We ran r²SCAN on HfTi2C2 (R-3m) and found that its states at the Fermi level is 0.55 per eV per atom.
When Sc2AlGe2 (P4/mbm) is calculated with r²SCAN, the interband ε2 (3 eV) is 18 and the interband ε2 (5 eV) is 11.
We ran HSE06 on I substituting for Se (I_Se) in Rb3GePSe7 (P-1) (2i Wyckoff site with reduced coordinates (0.47, 0.48, 0.7)) and found that its transition level above valence band (+1/0) is 1.20 eV, its transition level below conduction band (+1/0) is 1.30 eV, its transition level above valence band (0/-1) is 1.38 eV and its transition level below conduction band (0/-1) is 1.12 eV.
When Zr2Pd2Sn (P4/mbm) is calculated with r²SCAN, the states at the Fermi level is 0.50 per eV per atom.
When ZrIrAl (Pnma) is calculated with r²SCAN, the plasma frequency is 3.43 eV, the rms Fermi velocity is 3.94 ×10⁵ m/s, the resistivity times mean free path is 17.6 ×10⁻¹⁶ Ω m², the lowest plasma frequency is 2.76 eV, the highest plasma frequency is 3.79 eV and the resistivity times mean free path along best axis is 14.4 ×10⁻¹⁶ Ω m².
When Hf8C5N3 (R-3m) is calculated with r²SCAN, the permittivity at 633 nm (ε1) is 0.59 and the permittivity at 633 nm (ε2) is 4.4.
We ran r2SCAN+DMFT at 600 K, paramagnetic on K5BaNb6O18 (P4/mmm) and found that its mass enhancement by DMFT is 1.08, its electronic heat capacity coefficient γ by DMFT, per formula unit is 13.6 mJ/(mol K²), its largest instantaneous local moment along one axis by DMFT is 1.38 μB, its paramagnet's largest lasting local moment along one axis by DMFT is 0.09 μB and its paramagnet's gap by DMFT is 0.0 eV.
When Cu2Hg3P10 (R3m) is calculated with r²SCAN, the volume is 19.4 Å³ per atom.
We ran r²SCAN on V2FeGa (F-43m) and found that its reflectance (450 nm) is 50 %, its reflectance (550 nm) is 53 %, its reflectance (633 nm) is 56 % and its reflectance (650 nm) is 56 %.
We ran r2SCAN+rVV10 on InGa2S4 (P1) and found that its volume is 23.5 Å³ per atom.
When Ni3Cu (P-6m2) is calculated with r²SCAN, the log moment slope with log volume is 1.44 and the hydrostatic bulk modulus is 194 GPa.
We ran r²SCAN on Ca6Bi3IBr2 (C2/m) and found that its lowest optical phonon at the zone centre (negative if imaginary) is 14.69 cm⁻¹.